Cu2NiO4 (C2/c)
functional: Meep, on r2SCAN+U with the gap of HSE06
wire-grid extinction ratio at 193 nm: 11.2 dB
wire-grid transmittance at 193 nm: 26 %

AlGa3N2P2 (P3m1)
functional: GGA-PBEsol
remark: doubtful: differences from other cells or methods may come from unequal k-meshes, smearings or other settings
lowest optical phonon at the zone centre (negative if imaginary): 69.06 cm⁻¹

Hf2S (P63/mmc), -1.2% biaxial strain in the (10-10) plane
functional: r2SCAN meta-GGA
remark: doubtful
density of states within about 0.2 eV of the Fermi level: 0.386 states/eV per atom

ZrV3O9 (Cc)
functional: HSE06 hybrid DFT
sizes of the largest moments within atomic spheres (V): 0.64 μB

Sr2GdRuO6 (P21/c)
functional: r2SCAN meta-GGA
distance to the next valence band of its spin: 0.06 eV

AgCs2I6Np (P-3m1)
functional: r2SCAN+U
nearest neighbours (Ag–I): 3.08 Å
nearest neighbours (Np–I): 3.12 Å
nearest neighbours (Cs–I): 4.27 Å

Sc3MgPd4 (I4/mmm)
functional: r2SCAN meta-GGA
energy of formation: -0.87 eV/atom

Cr5MoV6 (Cmmm)
functional: r2SCAN meta-GGA
volume: 13.0 Å³/atom

AgCa2GaTe4 (I-42m)
functional: MACE-MPA-0 (machine-learned potential)
lowest optical phonon at the zone centre (negative if imaginary): 22.61 cm⁻¹

half-Heusler RhSbZr, Sb-site Ge, under the most favorable growth conditions for the defect
functional: r2SCAN with HSE06 band edges
formation energy with Fermi level at valence band top (charge 0): 0.87 eV
formation energy with Fermi level at valence band top (charge -1): 0.89 eV

Cs4H10Mg3 (Cmce), Cs self-interstitial
functional: r2SCAN with HSE06 band edges
remark: further charges may be stable
unpaired electrons (charge +1): 0.00
unpaired electrons (charge 0): 1

La6MoO12 (R-3), P = 4 GPa
functional: r2SCAN meta-GGA
volume: 15.5 Å³/atom